Calculated properties

Crystal	Symmetry	Theory	Result
Bi3SbSe3Te3	R3m	r2SCAN+D3(BJ)	volume of the conventional unit cell (hexagonal axes) 938.4 Å³; number of atoms in the cell 30
MgAlSe2I	P2/m	PET-MAD-S 1.6 (machine-learned potential)	volume of the conventional unit cell (Z = 1) 138.5 Å³